| Compound | Symmetry | System | Method | Result |
|---|---|---|---|---|
| B20 NiSi | - | -2.4% [111] uniaxial strain | TASK | average DOS within approximately ±0.2 eV of the Fermi level 0.280 states/eV per atom |
| Sc5Pb3 | P63/mcm | (11-22) surface | r²SCAN+rVV10 | work function φ 3.82 eV |